First-principles data

DFT (r2SCAN) run on tetragonal Sc2VRu5B2 (space group #127) (remark: metallic, and in good metals electrons carry most of the heat) finished: bulk/shear modulus ratio = 2.10, longitudinal sound velocity = 6.77 km/s, shear wave velocity = 3.65 km/s, Debye-averaged speed of sound = 4.08 km/s, Debye temp. = 516 K, minimum lattice thermal conductivity = 1.4 W m-1 K-1